First-principles data

Within r2SCAN shifted to the HSE06 gap, BeCu2Se4Si (I-42m) is found to have a refractive index at long wavelengths of 2.69, an electronic permittivity of 7.23, a refractive index at 589 nm of 2.99, a birefringence at long wavelengths of 0.117, a birefringence at 589 nm of 0.158 and an onset of direct absorption at 1 per μm of 1.80 eV.

Mg2CoRh5B2 (P4/mbm) was studied in r2SCAN+SOC, where its orbital moments (spins along c, Co) equals 0.075 μB and its orbital moments (spins along a, Co) equals 0.070 μB.

Within DFT-PBEsol, MgZnO2 (C222) is found to have a lowest optical phonon at the zone centre (negative if imaginary) of 127.4 cm⁻¹, a mean lattice thermal conductivity at 300 K of 25.12 W/(m K) and a mean lattice thermal conductivity at 300 K with a single isotope of each element of 26.60 W/(m K).

Within DFT-r2SCAN, Ba_Ca in CaNbRh (P4/nmm) (1 in every 8 substituted) is found to have a lattice constant a of 3.240 Å, a lattice constant c of 12.53 Å, a mean distance from the doped site to its 9 nearest neighbours of 3.434 Å and a change in volume per atom of 1.989 %.

Co3Ni (Pm-3m) was studied in DFT-r2SCAN, where its absorption of a small sphere in water (400 to 700 nm) equals 13 μm²/μm³ and its absorption of a small sphere in water (700 to 1350 nm) equals 3.6 μm²/μm³.

white tin (Sn) (uniaxial [100] strain of +1.5%) was studied in DFT-HSE06, where its lowest optical phonon at the zone centre (negative if imaginary) equals 45.14 cm⁻¹.

Within DFT-r2SCAN, Cl2Cu3O6Se2 (P-1) is found to have an elastic constant (C45) of 0.1 GPa, an elastic constant (C46) of 1.3 GPa and an elastic constant (C56) of -0.4 GPa.

The (10-10) surface of HfMgN3Ta (P63mc) was studied in DFT-r2SCAN, where its surface energy equals 2.1 J/m2.

substitutional Ga on the Si site at the CaF2/Si(111) interface (1.95×10¹⁴ cm⁻²) was studied in DFT-r2SCAN (remark: a nearly equal site gives another shift; an idealized interface; this method failed its lab check), where its energy relative to the main interface site (in place of Si, in the interior of Si) equals 0.06 eV, its energy relative to the main interface site (in place of Si, in the sixth atomic layer of Si) equals 0.07 eV, its energy relative to the main interface site (in place of Si, in the third atomic layer of Si) equals 0.09 eV, its energy relative to the main interface site (in place of Si, in the second atomic layer of Si) equals 0.00 eV and its energy relative to the main interface site (in place of Si, in the first atomic layer of Si) equals 0.06 eV.

Within DFT-r2SCAN, HKO10P3Sm (P-1) is found to have a shear modulus of 26.4 GPa, a Young's modulus of 65.4 GPa, a Poisson ratio of 0.24, a density of 3.48 g/cm³, a hydrostatic bulk modulus of 38.0 GPa and a universal anisotropy index of 0.99.

Within G0W0@r2SCAN, with spin-orbit coupling where it matters, averaged at 300 K, over all directions, ilmenite-type GeO3Zn (R-3) (start: r²SCAN, carriers: electrons) is found to have a mean electron mass by G0W0 of 0.27 mₑ.

GaSc2Zn (Fm-3m) was studied in DFT-r2SCAN, where its lowest optical phonon at the zone centre (negative if imaginary) equals 150.8 cm⁻¹.